Compound & Symmetry & Case & Theory & Remark & Result \\
\hline
CN₂Ti₃(010) surface & Immm & - & r2SCAN meta-GGA & - & ΔE_ads of undissociated NH₃ at the r²SCAN level -0.72 eV \\
Mn4NiGa5 & P4/mmm & - & v2-sregTM & - & electronic DOS in a window of about ±0.2 eV centered on the Fermi energy 0.450 states/eV per atom; spin polarization P close to the Fermi level -20.35 %; maximum spin magnetic moment on a single atom 2.670 μB \\
Ca₁₀O₂₄P₆S & P3̄ & - & r2SCAN meta-GGA & - & Ca RMS displacement per axis at 0 K 0.050 Å; P RMS displacement per axis at 0 K 0.041 Å; O RMS displacement per axis at 0 K 0.061 Å; S RMS displacement per axis at 0 K 0.054 Å \\
Al₄Ni & I4/m & - & r2SCAN meta-GGA & - & calculated electronic band gap 0.00 eV \\
a-Si₀.₆₄Al₀.₃₁Y₀.₀₅O₁.₃₉N₀.₂₉ & - & - & r2SCAN meta-GGA & a learned potential made the glass & calculated band gap E_g including band-tail states 3.888 eV \\
Cu₅Ga₂Mn & P4/mmm & - & r2SCAN meta-GGA & - & maximum ρλ over the transport axes 27.5 ×10⁻¹⁶ Ω m² \\
fergusonite NbO₄Tm & - & - & HSE06 hybrid DFT & - & V/N 11.8 Å^3/atom \\
AlCaF₆Li & P3̄1c & - & r2SCAN meta-GGA & - & Li RMS displacement per axis at 0 K 0.085 Å; Ca RMS displacement per axis at 0 K 0.048 Å; Al RMS displacement per axis at 0 K 0.046 Å; F RMS displacement per axis at 0 K 0.062 Å \\
Se₄TiZr & P2/m & - & HSE06+D3(BJ) & doubtful: the gap is so narrow that the bands may be crossed or inverted & calculated electronic band gap 0.07 eV \\
BaGd2Mn2O7 & P42/mnm & - & r2SCAN+U & - & number of electrons in occupied 3d states per Mn atom 4.9; barycentre of the filled part of the Mn 3d band referenced to the Fermi energy -4.37 eV; number of electrons in occupied 2p states per O atom 5.0; barycentre of the filled part of the O 2p band referenced to the Fermi energy -3.87 eV \\
B₁₂Yb & Fm3̄m & - & r2SCAN meta-GGA & - & Yb 5d contribution to N(E_F) in states per eV per Yb atom 0.049; Yb 4f contribution to N(E_F) in states per eV per Yb atom 2.83; B 2p contribution to N(E_F) in states per eV per B atom 0.039 \\
Li₂NbO₆Ta & P4mm & valence-band holes & r2SCAN+SOC & - & Seebeck coefficient α for a doping density of 1e+18/cm³ at 600 K 785 μV K⁻¹; Seebeck coefficient α for a doping density of 1e+19/cm³ at 600 K 586 μV K⁻¹; Seebeck coefficient α for a doping density of 1e+20/cm³ at 600 K 388 μV K⁻¹; Seebeck coefficient α for a doping density of 1e+21/cm³ at 600 K 191 μV K⁻¹ \\
Ba2ZnWO6 & Fm-3m & - & r2SCAN meta-GGA & - & lowest q = 0 optical phonon frequency ν_opt (minus sign if imaginary) 120.3 cm⁻¹; mean clamped-ion dielectric constant 4.566; n_avg (long-wavelength limit, mean over directions) 2.137; refractive index difference n_e − n_o 0.000 \\
AlCu₂GeMn₄ & I4mm & - & r2SCAN meta-GGA & - & bulk modulus B 102 GPa \\
OSiTi₃ & Cmcm & - & r2SCAN meta-GGA & - & shear elastic modulus 101 GPa; Young's modulus 256 GPa; ν 0.27; crystallographic density D_x 4.81 g/cm3; bulk modulus under hydrostatic loading 180 GPa; universal anisotropy index (5G_V/G_R + K_V/K_R − 6) 1.2 \\
C12H8O2S & P21 & - & r2SCAN+rVV10 shifted to the HSE06 gap & - & direct absorption onset at α = 1 μm⁻¹ 4.25 eV; calculated absorption onset energy minus bandgap 0.22 eV; direct absorption onset at α = 10 μm⁻¹ 4.97 eV; direct absorption coefficient at 589 nm 0.00 per μm; theoretical maximum power conversion efficiency of a 0.5 μm thick solar cell from direct absorption 0.0 % \\
Mg2ScSn & P4/mmm & at 4 GPa & HISS & - & calculated electronic band gap 0.00 eV \\
GeIrSn₃ & C2/m & - & r2SCAN meta-GGA & - & formation enthalpy -0.05 eV atom⁻¹ \\
AgAl₆Ga₃ & Cmc2₁ & - & r2SCAN meta-GGA & - & ω_p 5.46 eV; Fermi velocity v_F (rms) 7.46 ×10⁵ m/s; ρ·λ 13.3 ×10⁻¹⁶ Ω m²; minimum unscreened plasma frequency 5.11 eV; maximum plasma energy ħω_p 5.86 eV; resistivity × MFP along the best axis 11.7 ×10⁻¹⁶ Ω m² \\
AgGaSe₄Zn₂ & I4̄2m & - & DFT (PBEsol) & - & hole effective mass (harmonic mean over directions) 0.203 mₑ \\
C₁₆H₁₂N₂O₄PbS & P1̄ & - & r2SCAN+rVV10 & - & 11 component of the elastic stiffness tensor in Voigt notation 19.9 GPa; 12 component of the elastic stiffness tensor in Voigt notation 13.9 GPa; 13 component of the elastic stiffness tensor in Voigt notation 12.7 GPa; 22 component of the elastic stiffness tensor in Voigt notation 35.2 GPa; 23 component of the elastic stiffness tensor in Voigt notation 15.6 GPa; 33 component of the elastic stiffness tensor in Voigt notation 37.9 GPa \\
CuTe₂Y & P3m1 & antisite copper on the yttrium sublattice, in the growth that favours it most & r2SCAN+rVV10 with HSE06 band edges & further charges may be stable & charge-state 0 formation energy (E_F at the VB maximum) 1.37 eV; charge-state -1 formation energy (E_F at the VB maximum) 1.39 eV; charge-state -2 formation energy (E_F at the VB maximum) 1.47 eV \\
orthorhombic MoO₃(100)/hexagonal InN(101̄0) heterojunction & - & - & r2SCAN+rVV10 with HSE06 band edges & - & valence-band edge of MoO₃ above that of InN -2.25 eV; conduction-band edge of MoO₃ above that of InN 0.27 eV \\
BiSeO & I4/mmm & at 2 GPa & DFT (PBEsol) & - & lowest q = 0 optical phonon frequency ν_opt (minus sign if imaginary) 52.56 cm⁻¹ \\
YbMn2As2 & P-3m1 & - & r2SCAN meta-GGA & - & largest on-site spin moment (sphere-integrated) 3.98 μB \\
C22H20N6NiS4 & P-1 & - & r2SCAN+rVV10 & - & formation enthalpy 0.03 eV atom⁻¹ \\
C₂InSc₄Si & P6̄m2 & - & r2SCAN meta-GGA & - & formation enthalpy -0.66 eV atom⁻¹ \\
KGeH & P21/m & - & r2SCAN+rVV10 & - & K RMS displacement per axis at 0 K 0.066 Å; Ge RMS displacement per axis at 0 K 0.050 Å; H RMS displacement per axis at 0 K 0.146 Å \\
cubic Mo(111) on a cubic LiGa(111) substrate & - & - & r2SCAN+rVV10 & - & work of separation per unit area 3.43 J m⁻²; shortest interatomic distance across the interface 2.62 Å; contact potential difference (CPD) 0.877 eV \\
Br₅ClCs₂Mo & Fmm2 & - & r2SCAN+U+rVV10 & - & AFM–PM transition temperature T_N 7.4 K; mean-field ordering temperature 10 K; Weiss temperature -14 K; magnon bandwidth 3.1 meV; maximum magnon propagation speed 2.6 km s⁻¹; lowest magnon velocity 1.3 km s⁻¹ \\
La8InAl7O24 & Pm-3m & - & r2SCAN shifted to the HSE06 gap & - & direct absorption onset at α = 10 μm⁻¹ 5.66 eV; direct absorption coefficient at 589 nm 0.00 per μm; theoretical maximum power conversion efficiency of a 0.5 μm thick solar cell from direct absorption 0.0 % \\
PbGe2Si5 & Pmm2 & at 2 GPa & r2SCAN+rVV10 & - & reflectance at 589 nm 42.95 %; refractive index at a wavelength of 193 nm 0.928; k at 193 nm 2.713 \\